Task: estimate the DFT (r2SCAN) result for Be on In's site next to a vacancy of In in zinc-blende InP (F-43m) (remark: Be_In–v_In can rearrange into a lower defect; v_In can rearrange into a lower defect).
Answer: pair binding energy (Be_In (q = -1) + V_In (q = -2) → (Be_In–V_In) (q = -3), isolated defects minus complex) -0.30 eV

Q: What does DFT (r2SCAN) give for Cs2S2O8 (cesium persulfate) (P2_1/c, monoclinic)?
A: The static dielectric constant κ is 5.5.

Q: What does r2SCAN+rVV10 give for ordered WTe1.5Se0.5 (Pm, monoclinic)?
A: The elastic tensor component C46 is -5.1 GPa.

Q: What does DFT (PBEsol) give for CuGa3As2Te2 (P-4m2) (+1% biaxial strain in the (110) plane)?
A: The lowest Γ-point phonon frequency excluding acoustic modes (imaginary reported as negative) is 48.24 1/cm.

Task: estimate the DFT (r2SCAN) result for HfRu2PdIn2 (P4/mmm).
Answer: ρ_calc 11.76 g/cm³, energy above the lowest-energy combination of other phases 17 meV per atom, cohesive energy per atom 5.18 eV atom⁻¹ and DOS(E_F) 0.24 per eV per atom

Q: What does DFT (r2SCAN) give for InLaS3 (Pnma, orthorhombic) (calculated at 600 K)?
A: The a-axis lattice thermal conductivity is 0.89 W m⁻¹ K⁻¹, the lattice contribution to the b-axis thermal conductivity is 1.1 W m⁻¹ K⁻¹ and the lattice thermal conductivity along the c axis is 0.95 W m⁻¹ K⁻¹.

Q: What does r2SCAN+rVV10 give for GaLa4Se3 (Pm-3m, cubic)?
A: The closest La–Ga contact distance is 3.06 Å and the closest La–Se contact distance is 3.06 Å.

Task: estimate the r2SCAN+rVV10 result for La2SrSe4 (I-42d, tetragonal).
Answer: mean vibrational wavenumber of the Sr sublattice 118 1/cm, mean vibrational wavenumber of the La sublattice 105 1/cm and mean vibrational wavenumber of the Se sublattice 131 1/cm